- Nb2O2F3 in C2/c: r²SCAN cell volume V 361.5 Å³, number of formula units Z 4
- trigonal Ti<sub>3</sub>S<sub>4</sub>Se<sub>2</sub> in P3m1, #156: rev-vdW-DF2 cell volume V 178.2 Å³, number of formula units Z 1
- In2Pb in Fm-3m: PET-OMat-S (machine-learned potential) cell volume V (Z = 4) 410.9 Å³, volume per atom 34.24 Å³
- monoclinic YCI in C2/m, #12: r2SCAN+D4 cell volume V (12 atoms) 298.3 Å³
- monoclinic RuWN<sub>2</sub> in Cc, #9: PBEsol cell volume V (32 atoms) 331.6 Å³
- Sr3MgPd in Cm: r²SCAN cell volume V 775.2 Å³, number of atoms in the cell 20
- TaMoAs2I2 in Cm: PBE+D3(BJ) cell volume V (12 atoms) 269.7 Å³
- orthorhombic MgCaSi in Pnma, #62: PET-MAD-S 1.6 (machine-learned potential) cell volume V 273.4 Å³, number of atoms in the cell 12, volume per atom 22.78 Å³
- CsMgSbBr6 in P312: HISS cell volume V (Z = 1) 357.1 Å³, volume per atom 39.67 Å³
- rhombohedral AlInLi<sub>2</sub> in R-3m, #166: r²SCAN cell volume V (hexagonal axes) 425.5 Å³, number of formula units Z 6
- monoclinic CdZn<sub>5</sub>MgTe<sub>7</sub> in Cm, #8: MACE-MPA-0 (machine-learned potential) cell volume V 880.2 Å³, number of atoms in the cell 28, volume per atom 31.43 Å³
- monoclinic Al<sub>2</sub>GaInSb<sub>4</sub> in Cm, #8: PBEsol cell volume V 482.9 Å³, number of formula units Z 2, volume per atom 30.18 Å³
- orthorhombic PtBa<sub>2</sub>O<sub>4</sub> in Pbam, #55: r2SCAN+rVV10 cell volume V (14 atoms) 222.6 Å³
- tetragonal Ga<sub>4</sub>AsSb<sub>3</sub> in I-42m, #121: r²SCAN cell volume V 435.5 Å³, number of formula units Z 2
- trigonal Ga<sub>3</sub>AlSr<sub>4</sub>Si<sub>4</sub>H<sub>4</sub> in P3m1, #156: PBEsol cell volume V 290.1 Å³, number of formula units Z 1
- monoclinic LuLaF<sub>6</sub> in P2/m, #10: PW91 cell volume V 129.5 Å³, number of atoms in the cell 8